First-principles data

1. Ba3W2O9 (space group R-3c), point defect Rb_Ba, 1/6 substitution: r²SCAN substitution energy 4.80 eV
2. GeSe2 (space group I-42d), Si substituting for Ge, 1 in 16: PBEsol substitution energy -0.58 eV
3. TiW7 (space group Im-3m), point defect Zr_Ti, 1/4 substitution: PET-OMAD-S (machine-learned potential) substitution energy 0.78 eV
4. Ba5Al6 (space group P-6m2), K substituting for Ba (5-fold site), 1 in 15: r²SCAN substitution energy 0.89 eV
5. Cu2SiSe4 (space group I-42m), point defect S_Se, 1/20 substitution: PBEsol substitution energy -0.30 eV
6. Pt8In2P (space group Cmmm), Pb substituting for In, 1 in 6: PBEsol substitution energy 1.24 eV
7. Nb2CN (space group P63/mmc), P substituting for C, 1 in 8: r²SCAN substitution energy 0.31 eV
8. YIrSn (space group Pnma), point defect Pt_Ir, 1/8 substitution: PET-OMAD-S (machine-learned potential) substitution energy -0.80 eV
9. La4Au3Ag (space group Pm), point defect Cd_Ag, 1/4 substitution: vdW-DF-cx (remark: doubtful: it includes the strain energy of another functional's geometry) substitution energy 0.04 eV
10. Ga4As3Bi (space group C2), point defect Zn_Ga (next to 2 As and 2 Bi), 1/24 substitution: r²SCAN substitution energy 0.30 eV
11. Hg6SSe5 (space group P1), point defect I_Se (site 5 of 5), 1/10 substitution: LDA (remark: doubtful: it includes the strain energy of another functional's geometry) substitution energy 0.09 eV
12. rock-salt PbSe (space group Fm-3m), Mo substituting for Pb, 1 in 16: r²SCAN (remark: doubtful) substitution energy 2.29 eV